Simulation summary

[DFT (r2SCAN)] Zn3ZrMg2 (#123): E_hull = 60 meV per atom, atomization energy per atom = 2.44 eV/atom, DOS at E_F = 0.35 per eV per atom, bare electronic specific heat coefficient γ = 4.98 mJ/(mol K²), density = 5.31 g/cm3
[r²SCAN+rVV10] Ta3BaSe6 (#193): E_hull = 0.0 meV per atom, atomization energy per atom = 5.59 eV/atom, DOS at E_F = 0.40 per eV per atom, bare electronic specific heat coefficient γ = 9.5 mJ/(mol K²), density = 7.41 g/cm3, ΔE_f with SOC = -1.244 eV/atom